Calculated properties

* SnTe3 in P21/m, #11: r2SCAN+rVV10 cell volume V 268.4 Å³, number of formula units Z 2
* Sn2GeSi in P-4m2, #115: MACE-MPA-0 (machine-learned potential) cell volume V 111.3 Å³, number of formula units Z 1